First-principles data

## CuAg2PO4 (space group Cc)
r2SCAN+rVV10 results
magnetic moment: 0.00 μB per formula unit